{"compound": "V₃GaC₂", "space_group": "P6₃/mmc", "method": "DFT-r2SCAN", "bulk modulus K [GPa]": 216}
{"compound": "Tm(0001) (P6₃/mmc)/ZrO₂(111) (Fm3̄m)", "method": "r2SCAN+rVV10", "closest atomic contact across the interface [Å]": 2.13, "interface dipole [eV]": 0.01}
{"compound": "Rb₂MnH₄", "space_group": "I4/mmm", "system": "at the lattice parameters of Rb₂MgH₄", "method": "DFT-PBEsol", "density of states within about 0.2 eV of the Fermi energy [states/eV per atom]": 0.336, "DOS spin polarization near EF [%]": -32.63, "maximum site-projected spin moment [μ_B]": 3.664}
{"compound": "MgCoGa", "space_group": "Imma", "method": "DFT-r2SCAN", "interband imaginary permittivity ε″ at 3 eV": 14, "interband imaginary permittivity ε″ at 5 eV": 8.5}
{"compound": "MgSiO3", "space_group": "Pbcn", "method": "r2SCAN shifted to the HSE06 gap", "refractive index n along [100] at λ = 589 nm": 1.63, "refractive index nb at 589 nm": 1.62, "refractive index along the c axis at 589 nm": 1.61, "experimental value": "MgSiO3 (clinoenstatite): refractive index = 1.66 (at 589 nm, single value); MgSiO3 (clinoenstatite, P21/c): refractive index = 1.66 (at 589 nm)"}
{"compound": "Mg₄IrPdSi₂(101̄0) surface", "space_group": "P6̄m2", "system": "outermost layer half a layer of Si, subsurface Mg₂Pd", "method": "DFT-r2SCAN", "workfunction [eV]": 4.24}
{"compound": "NiV₂Se₄S₂", "space_group": "C2/m", "method": "r2SCAN+rVV10", "remark": "metallic, and in good metals electrons carry most of the heat", "bulk modulus divided by modulus of rigidity": 1.98, "vl [km s⁻¹]": 3.75, "transverse wave speed cT [km s⁻¹]": 2.06, "average sound speed v_avg [km s⁻¹]": 2.30, "Debye temperature [K]": 258, "minimal lattice thermal conductivity (k_min) [W/(m K)]": 0.62}
{"compound": "SrPdIn(101̄0) surface", "space_group": "P6̄2m", "system": "t_film = 6.5 Å", "method": "r2SCAN+D3(BJ)-ATM", "remark": "doubtful", "density of states within about 0.2 eV of the Fermi energy [states/eV per atom]": 0.391}